Simulation summary

We ran HSE06 hybrid DFT on Li2BaHfSi2O8 (P312) and found that its volume of the unit cell (14 atoms) is 161.7 Å³.

When BeMg3Te2S2 (Cm) is calculated with DFT (PBEsol), the volume of the conventional unit cell (Z = 2) is 396.4 Å³ and the volume per atom is 24.78 Å³.

We ran r²SCANh on Heusler Ru2TiSn and found that its unit cell volume (16 atoms) is 241.9 Å³ and its volume per atom is 15.12 Å³.

When VPd3Au2 (Cmmm) is calculated with SevenNet-l3i5 (machine-learned potential) (remark: not the ground state), the unit cell volume (12 atoms) is 192.6 Å³ and the volume per atom is 16.05 Å³.

We ran r2SCAN meta-GGA on BaAlCuS3 (Cmcm) and found that its unit cell volume is 482.5 Å³, its number of atoms in the cell is 24 and its volume per atom is 20.11 Å³.

When Co (Fm-3m) is calculated with MACE-MPA-0 (machine-learned potential), the unit cell volume is 43.60 Å³ and the number of atoms in the cell is 4.

We ran r2SCAN meta-GGA on Fe6Pt2PdNi (P4mm) and found that its unit cell volume is 130.1 Å³ and its number of atoms in the cell is 10.

We ran r2SCAN meta-GGA on Si4GeC3 (P-43m) and found that its unit cell volume is 101.2 Å³ and its number of formula units Z is 1.

When SnZrSe3Te (Pm) is calculated with r²SCAN+rVV10, the cell volume (6 atoms) is 168.8 Å³.

We ran r²SCAN+rVV10 on C9H18N2O2 (P-1) and found that its unit-cell volume (62 atoms) is 493.5 Å³ and its volume per atom is 7.960 Å³.

When CSi7 (P-4m2) is calculated with GFN1-xTB (tight binding), the conventional cell volume is 150.6 Å³ and the number of formula units Z is 1.

When TiV14Mo (Cmmm) is calculated with r2SCAN meta-GGA, the cell volume V (32 atoms) is 443.2 Å³ and the volume per atom is 13.85 Å³.

We ran r²SCAN+U+rVV10 on BiCoGaO4(O2) (Pnma) and found that its unit cell volume (Z = 4) is 421.6 Å³.

We ran DFT (PBEsol) on AlGa5P2As4 (C2/m) and found that its volume of the unit cell (Z = 2) is 428.7 Å³ and its volume per atom is 17.86 Å³.

When Cs3RbGa4S8 (C2) is calculated with PET-OMat-S (machine-learned potential), the unit-cell volume (32 atoms) is 1039 Å³.

When Mo3Ag (P2/m) is calculated with DFT (PBEsol), the cell volume is 62.62 Å³, the number of formula units Z is 1 and the volume per atom is 15.66 Å³.